Calculations on NaBa2AgBr6 (R3) with PBEsol yield a static permittivity of 7.6.

Calculations on Li$_{5}$VO(PO$_{4}$)$_{2}$ (Ibam) with r2SCAN+SOC yield an orbital moments (spins along c, V) of -0.034 μB and an orbital moments (spins along b, V) of -0.025 μB.

Calculations on a (11-20) slab of SrBeSbH (P3m1) (12.6 Å thick film) with LDA (remark: doubtful: it includes the strain energy of another functional's geometry) yield a surface energy of 0.95 J/m2.

Calculations on amorphous Sb44S56 with r2SCAN+rVV10 (remark: a learned potential made the glass) yield a density of 4.204 g/cm³, a Young's modulus of 19.952 GPa, a mean coordination of 2.530, a mean bond length of 2.531 Å and a formation energy of -0.181 eV/atom.

With r2SCAN+rVV10, we obtain for Rh(001) bonded to SrF$_{2}$(111) (remark: this method failed a lab check: a work of adhesion's change between two substrates) a work of separation of 0.64 J/m², a work of adhesion (at most twice the metal's surface energy) of 0.64 J/m² and a contact angle of 142 degrees.

Calculations on the Si$_{0.125}$Ge$_{0.875}$/Al$_{0.625}$Ga$_{0.375}$As$_{0.875}$P$_{0.125}$ heterojunction, strained to Ge (110) with HSE06+SOC yield a hole barrier from the first layer into the second of 0.986 eV, a computed first layer's gap of 0.767 eV and a computed second layer's gap of 1.967 eV.

Calculations on Ca$_{2}$Pd$_{6}$SiP (Pmmn) with r²SCAN yield an electrons per atom (filled shells, Pd 4d) of 9.4, a band centre from the Fermi level (filled shells, Pd 4d) of -3.12 eV, an electrons per atom (filled shells, Si 3p) of 3.0, a band centre from the Fermi level (filled shells, Si 3p) of -3.38 eV, an electrons per atom (filled shells, P 3p) of 3.8 and a band centre from the Fermi level (filled shells, P 3p) of -4.43 eV.

With GW (G0W0@HSE06), we obtain for ordered Ge$_{0.75}$Si$_{0.25}$ (P3m1) (biaxially strained by -2% in the (0001) plane) a computed band gap of 0.84 eV.

With AMSET without the carriers' screening of phonons (r2SCAN's bands fitted to HSE06's, with spin-orbit coupling), we obtain for Ca$_{3}$SnSe$_{4}$ (R-3m) (temperature: 600, bands: hse06, carriers: holes, doping: 19) a mobility of holes at 600 K by AMSET of 3 cm²/(V s), a mobility of holes at 600 K by AMSET along the second-best axis of 2 cm²/(V s), a share of polar phonons in the pure crystal's scattering of holes at 600 K of 100 %, a rate at which polar phonons scatter holes in the pure crystal at 600 K of 586.4 per ps, a mobility with 10¹⁹ holes per cm³ at 600 K by AMSET of 3 cm²/(V s) and a conductivity with 10¹⁹ holes per cm³ at 600 K by AMSET of 4 S/cm.

Calculations on NiMoO4 (Cmcm) with HSE06 yield an electronic permittivity of 3.88, a refractive index of 1.97, a birefringence of 0.099, a reflectance below the gap of 0.107 and an electronic polarisability of 8.89 Å³ per formula unit.

Calculations on Ag$_{2}$CdSiSe$_{3}$S (Cm) with r2SCAN+rVV10 (remark: without LO-TO splitting) yield a top optical phonon of 480 cm-1.

With RPBE, we obtain for a (110) slab of ordered W$_{0.5}$Mo$_{0.5}$Si$_{2}$ (P4/mmm) an adsorption energy of whole N2 in RPBE of -0.69 eV.

Calculations on CaRh2Ga2 (I4/mmm) with r²SCAN yield a colour CIELAB (L*) of 78, a colour CIELAB (a*) of 1, a colour CIELAB (b*) of 2 and a colour CIELAB (C*) of 3.

Calculations on CaPtSn (F-43m) with r²SCAN yield a density of 8.03 g/cm³, an energy above competing phases of 193 meV/atom, a cohesive energy of 4.48 eV/atom and a states at Fermi level of 0.73 per eV per atom.

Calculations on Y$_{2}$Ni$_{2}$Zn$_{15}$ (R-3m) with r²SCAN yield an interband ε2 (3 eV) of 14 and an interband ε2 (5 eV) of 7.9.

With r²SCAN, we obtain for Ba$_{3}$Al$_{2}$Si$_{3}$ (Cmcm) an absorption of a small sphere in water (400 to 700 nm) of 11 μm²/μm³ and an absorption of a small sphere in water (700 to 1350 nm) of 3.6 μm²/μm³.

With r2SCAN+rVV10, we obtain for RbNbTe$_{2}$ (P6$_{3}$/mmc) an energy of formation of -0.76 eV/atom.

Calculations on CrCo2Zn (P4/mmm) with r²SCAN yield a computed band gap of 0.00 eV.

With r²SCAN, we obtain for Y$_{2}$AgO$_{2}$ (I4/mmm) a states at the Fermi level per eV per atom of its element (Ag 4d) of 0.015, a states at the Fermi level per eV per atom of its element (Y 4d) of 0.25 and a states at the Fermi level per eV per atom of its element (O 2p) of 0.018.

Calculations on Mg$_{4}$MnO$_{5}$ (C2/m) (at T = 600 K) with r2SCAN+U yield a cubic forces at classical thermal displacements percent of harmonic of 18, a four phonon percent of heat carrying phonons scattering of 13 and a tunnelling percent of conductivity of 12.

With r2SCAN+U, we obtain for orthoferrite YbFeO3 (Pnma) a net moment of 0.00 μB/atom. As measured, it has a saturation moment per atom of 0.009 μB (orthoferrite, in a saturating field, weak ferromagnetic moment of canted antiferromagnet).

Calculations on Sr2Cu9Al (Cmmm) with r²SCAN yield an electrons per atom (filled shells, Cu 3d) of 9.8, a band centre from the Fermi level (filled shells, Cu 3d) of -3.09 eV, an electrons per atom (filled shells, Al 3p) of 2.9 and a band centre from the Fermi level (filled shells, Al 3p) of -3.01 eV.

With r²SCAN, we obtain for LaSeS (P2$_{1}$/c) an elastic constant (C44) of 51.7 GPa, an elastic constant (C55) of 34.2 GPa, an elastic constant (C66) of 35.3 GPa, an elastic constant (C15) of 0.3 GPa, an elastic constant (C25) of 2.6 GPa and an elastic constant (C35) of 3.7 GPa.

With r2SCAN+rVV10, we obtain for Ibam SiSe2(110) on I-42d CdGeAs2(100) a work of separation of 0.27 J/m², a shortest distance across of 3.15 Å and an interface dipole of -0.14 eV.

Calculations on AcCuTh$_{2}$N$_{4}$ (Cmcm) with r²SCAN yield a distance to the next valence band of 0.03 eV.

With r2SCAN shifted to the HSE06 gap, we obtain for Li$_{2}$AgScF$_{6}$ (R3) a refractive index at 589 nm (across c) of 1.54 and a refractive index at 589 nm (along c) of 1.53.

Calculations on cubic antiperovskite Ca$_{3}$PN(100) with a tetragonal Mn$_{2}$Au(001) overlayer with r2SCAN+rVV10 with HSE06 band edges (remark: this method failed a lab check: a barrier's change between two metals on one substrate) yield an electron barrier of 1.04 eV and a hole barrier of 0.575 eV.

With r²SCAN, we obtain for Rb3AgF6 (P21/c) a field gradient Vzz (Ag) of 0.48 ×10²¹ V/m² and a field gradient's asymmetry (Ag) of 0.65.

With HSE06+SOC, we obtain for the Hg$_{0.0625}$Mg$_{0.9375}$S/ZnSe$_{0.9375}$Te$_{0.0625}$ heterojunction, strained to GaAs (001) an electron barrier from the first layer into the second of -0.134 eV, a hole barrier from the first layer into the second of -1.495 eV, a computed first layer's gap of 3.809 eV and a computed second layer's gap of 2.180 eV.

With HSE06+BSE, we obtain for delafossite silver aluminum oxide (R-3m) (uniaxially strained by -0.75% along [11-20]) a binding energy of the lowest direct exciton of 0.382 eV, an energy of the lowest bright exciton of 3.923 eV, an onset of strong absorption (10 per μm) of 3.701 eV, a reflectance at 589 nm of 17.93 % and a refractive index at 589 nm of 2.469.

With r2SCAN+U, we obtain for Tl2NiMnO6 (P21/c) an energy of formation of -1.24 eV/atom.

With r²SCAN, we obtain for Ba$_{4}$Ir$_{2}$O$_{9}$ (P321) a shear modulus of 33 GPa and a Young's modulus of 89 GPa.